Formula; Symmetry; System; experiment; Theory; Remark; Result
Sr2GaBi4; I4/mmm; -; -; r²SCAN+rVV10; -; "plasma energy 6.08 eV; rms Fermi velocity ⟨v_F²⟩^(1/2) 11.9 ×10⁵ m/s; resistivity–mean free path product (ρλ) 16.5 ×10⁻¹⁶ Ω m²; minimum plasma frequency 2.49 eV; ωp,max 7.24 eV; resistivity–mean free path product along the best axis 12.0 ×10⁻¹⁶ Ω m²"
EuScAs; I4/mmm, tetragonal; -; -; r2SCAN; -; D(EF) 0.55 per eV per atom
barium telluride (BaTe); P6₃/mmc, hexagonal; -; BaTe (Fm-3m): formation enthalpy -64.4 kcal/mol (298 K); r²SCAN+rVV10; -; heat of formation -2.07 eV/atom
magnesium sulphide (MgS); P6₃mc, hexagonal; temperature: 600 K; -; r2SCAN; -; "lattice component of thermal conductivity (κl) 13 W m-1 K-1; kL (no isotope scattering) 13 W m-1 K-1; κL at 100 nm grain size 8.7 W m-1 K-1; lattice contribution to the thermal diffusivity 7.2 mm²/s; heat capacity at constant volume (Cv) 1.76 MJ/(m³ K); Cv-weighted anharmonic phonon linewidth as % of frequency 1.9"
BaLa2O4; Fd-3m; V on La's site; -; r²SCAN with HSE06 band edges; further charges may be stable; "N_unpaired (q = +2) 0.00; N_unpaired (q = +1) 1; N_unpaired (q = 0) 2; N_unpaired (q = -1) 3; N_unpaired (q = -3) 3"
SrNiSn₃; Pmn2₁, orthorhombic; -; -; r2SCAN; -; "Sr 4d partial density of states at the Fermi level per eV per Sr atom 0.25; Ni 3d partial density of states at the Fermi level per eV per Ni atom 0.29; Sn 5s partial density of states at the Fermi level per eV per Sn atom 0.047; Sn 5p partial density of states at the Fermi level per eV per Sn atom 0.33"
YPtSn; P-62m; -; -; r2SCAN; -; room-temperature resistivity 30.0 micro-ohm cm
MgGaAlTe₄; I-4, tetragonal; -; -; r2SCAN; -; "density 4.57 g/cm³; formation energy ΔEcp relative to the most competing phases 1 meV per atom; cohesive energy Ec 3.12 eV/atom"
La₂InSi₂; P4/mbm, tetragonal; -; -; r2SCAN; -; "n(La 5d) per atom summed over filled states 2.2; band center ε_5d − EF of occupied La states -2.24 eV; n(La 4f) per atom summed over filled states 0.2; band center ε_4f − EF of occupied La states -1.59 eV; n(In 5s) per atom summed over filled states 1.2; band center ε_5s − EF of occupied In states -5.44 eV"
CaMgSi₂; Pnma, orthorhombic; -; -; r2SCAN; -; "Ca 3d partial density of states at the Fermi level per eV per Ca atom 0.12; Si 3p partial density of states at the Fermi level per eV per Si atom 0.13"
La4NiAl12; Im-3m; -; -; r2SCAN; -; "real permittivity ε′ at 633 nm -2.6; ε″(633 nm) 29"
cubic KCl(110)/rhombohedral KLaO₂(10-14) heterostructure, coincidence cell 2; -; -; -; r²SCAN+rVV10 with HSE06 band edges; -; "valence band offset Ev(KCl) − Ev(KLaO₂) -1.93 eV; conduction band offset Ec(KCl) − Ec(KLaO₂) -0.462 eV"
Ca₂Ni₃O₈; C2/m, monoclinic; -; -; r²SCAN+U; -; "second-order elastic constant C44 81.9 GPa; second-order elastic constant C55 75.9 GPa; second-order elastic constant C66 29.9 GPa; second-order elastic constant C15 -1.9 GPa; second-order elastic constant C25 -0.1 GPa; second-order elastic constant C35 -9.4 GPa"
Ca₃Zn₂In; P4/mmm, tetragonal; -; -; r2SCAN; -; "spectral reflectance R(λ) at 450 nm 58 %; spectral reflectance R(λ) at 550 nm 56 %; spectral reflectance R(λ) at 633 nm 53 %; spectral reflectance R(λ) at 650 nm 54 %"
Y₂Ni₂Ga; Immm, orthorhombic; -; -; r2SCAN; -; average DOS within approximately ±0.2 eV of the Fermi level 0.628 states/eV per atom
SmMoO₃; Pnma, orthorhombic; temperature: 300, mass of: Sm, mass: 247.0; -; Boltzmann equation in r²SCAN+U, with Sm's mass set to 247; -; "r2SCAN+U BTE mode-averaged phonon linewidth normalized by frequency at 300 K with mass substitution on one element 2.80 %; relative coherence contribution to the lattice thermal conductivity at 300 K (BTE, r2SCAN+U, mass of one element modified) 10.00 %; relative contribution of four-phonon processes to the scattering of heat-carrying modes at 300 K, from the r²SCAN+U Boltzmann transport equation with the atomic mass of one element modified 17.0 %; mean free path above which phonons carry half of the heat at 300 K (Boltzmann transport equation, r²SCAN+U, altered mass for one element) 28.2 nm"
Y₂Ir₂Cu; Immm, orthorhombic; -3% uniaxial strain parallel to [010]; -; MACE-MPA-0 (machine-learned potential); -; softest optical mode frequency at q = 0 (negative if unstable) 79.54 cm-1
ScCoIrSi₂; I-4m2, tetragonal; -; -; r2SCAN; -; "spectral width of the hyperbolic regime 0.00 eV; mean imaginary part of the interband dielectric function from 800 to 2500 nm 29"
K₂CuVTe₄; Fddd, orthorhombic; -; -; r²SCAN+rVV10; -; "density 4.47 g/cm³; formation energy ΔEcp relative to the most competing phases 29 meV per atom; cohesive energy Ec 3.29 eV/atom"
NaBaNdSi₃O₉; P2₁2₁2₁, orthorhombic; -; -; HSE06; 4f levels left out; calculated bandgap 6.63 eV
W₂CoPt₈; C2/m, monoclinic; -; -; r2SCAN; -; "zz component of the W electric-field-gradient tensor in its principal axis system 4.42 ×10²¹ V/m²; W-site field-gradient asymmetry parameter 0.06; zz component of the Co electric-field-gradient tensor in its principal axis system 5.32 ×10²¹ V/m²; Co-site field-gradient asymmetry parameter 0.43; magnitude of the Co quadrupole coupling constant 54.1 MHz; maximum cobalt nuclear quadrupole resonance (NQR) frequency 11.4 MHz"
Rh2InGa; P4/mmm; interstitial H; -; revTPSS; -; change in the cell's net magnetic moment due to a single hydrogen interstitial 0.00 Bohr magnetons
NaCu₂Al₃; P6/mmm, hexagonal; -; -; r2SCAN; -; heat of formation -0.07 eV/atom
TaFeNi₁₄; P4/mmm, tetragonal; -; -; r2SCAN; -; heat of formation -0.07 eV/atom
Sr₂NiTaO₆; Fm-3m, cubic; FM; -; PBEsol; -; "average DOS within approximately ±0.4 eV of the Fermi level 0.175 states/eV per atom; spin polarization near the Fermi level 76.35 %; largest on-site spin moment 0.801 Bohr magnetons"
HfTiAs; I4/mmm, tetragonal; -; -; r2SCAN; -; "real permittivity ε′ at 633 nm -1.1; ε″(633 nm) 19"
NiMnO₂F₂; P2/c, monoclinic; -; -; HSE06; -; calculated bandgap 3.43 eV
Zr₄C₂O; C2/m, monoclinic; -; -; r2SCAN; -; "spectral reflectance R(λ) at 450 nm 39 %; spectral reflectance R(λ) at 550 nm 43 %; spectral reflectance R(λ) at 633 nm 49 %; spectral reflectance R(λ) at 650 nm 50 %"
silver hexafluoroaluminate (Ag₃AlF₆); C2/m, monoclinic; -; -; r2SCAN; -; second-order elastic constant C46 -1.8 GPa
ScNbGe; I4/mmm, tetragonal; -; -; r2SCAN; -; "volume dependence of the magnetic moment, ∂ln m/∂ln V 0.12; K 118 GPa"
CuScBrI3; P1; -; -; r²SCAN0+SOC; -; calculated smallest direct gap 4.537 eV
CaLaNi₄Si₂; P-6m2, hexagonal; -; -; r2SCAN; -; "average QTAIM charge of Ca 1.40 e; average QTAIM charge of La 1.45 e; average QTAIM charge of Ni -0.63 e; average QTAIM charge of Si -0.16 e"